Computed values

Q: What does r²SCAN with spin–orbit coupling give for cubic Ga$_{7}$AlAs$_{8}$ in F$\bar{4}$3m?
A: The undoped electrical conductivity over relaxation time at 600 K is 0.00025 ×10¹⁸ per Ω m s and the undoped electrical conductivity over relaxation time at 900 K is 0.011 ×10¹⁸ per Ω m s.